Simulation summary

r²SCAN run on Al4 Co1 Fe3 (space group No. 123) finished: formation energy from the elements = -0.3 eV/atom
r2SCAN shifted to the HSE06 gap run on perovskite GdInO₃ finished: refractive index n_a at 589 nm = 2.09, refractive index for 589 nm light polarised parallel to the b-axis = 2.05, refractive index n in the crystallographic c direction at λ = 589 nm = 2.09
r2SCAN+U run on Fe1 K3 O9 Te2 (space group No. 164) finished: resistivity × MFP, worst axis = 466 ×10⁻¹⁶ Ω m²
r2SCAN+rVV10 run on C₂₄H₁₈Cl₂N₂PdS₂ (space group No. 2) finished: splitting of the top two valence bands = 0.22 eV
r²SCAN run on Ga1 Sr1 (space group No. 63) finished: unscreened free-electron (Drude) plasma energy = 2.71 eV, minimum unscreened plasma energy over polarizations = 2.33 eV, lowest plasmon energy ħω_pl = 10.71 eV, plasmonic FOM (−Re ε/Im ε) at 633 nm = 0.03, solar absorptance of an opaque sample = 52 %, fraction of daylight transmitted by a 10-nm-thick film = 37 %
GGA-PBEsol run on B3N2P (space group I-4m2), -1.5% biaxial strain in the (110) plane finished: mean atomic volume = 7 Å3/atom
r²SCAN run on Ca2 Pd1 Rh3 Sn4 (space group No. 115) finished: rigidity modulus = 12.4 GPa, Young's modulus = 35.6 GPa, Poisson's ratio ν = 0.44, density = 7.46 g/cm³, B = 92.2 GPa, A^U = 1.8
r2SCAN+rVV10 and r2SCAN run on Mo1 Se6 W2 (space group No. 156) finished: main Raman peak position = 254 1/cm, strongest Raman peak area as % of total spectral area = 52, scattering efficiency of the most intense Raman band = 1700 ×10⁻⁹ per cm per sr, Raman efficiency (total) = 3200 ×10⁻⁹ per cm per sr, mean optical dielectric constant = 11.51
r2SCAN+rVV10 run on Ir3 La8 P1 Te4 (space group No. 166) finished: ⟨ε_2^inter⟩ (800–2500 nm) = 7.2
r²SCAN run on LiGdAu2 (space group P63/mmc) finished: magnitude of m_s(Gd) with SOC = 7.08 μB
GGA-PBEsol run on Ag15 Pt1 (space group No. 187) finished: formation energy from the elements = 0.0 eV/atom
r²SCAN run on Sb1 Zr2 (101) surface (space group No. 139), outermost layer Zr, subsurface Sb finished: vacuum work function = 3.3 eV
MS0 run on Mg6In2N (space group Fm-3m) finished: mean atomic volume = 19 Å3/atom
r²SCAN run on ScZr2Ru4Al (space group R-3m) finished: formation energy from the elements = -0.7 eV/atom
r²SCAN run on As2 O6 Zn3 (100) surface (space group No. 55) finished: surface formation energy = 0.6 J/m^2
r²SCAN run on Ca2Pt3GeSi4 (space group P-4m2) finished: mean atomic volume = 18 Å3/atom